DFT results

At the r²SCAN level, the (001) surface plane of WAl (space group P4/nmm, no. 129) (slab: large) shows an adsorption energy of CO by r2SCAN of -1.219 eV.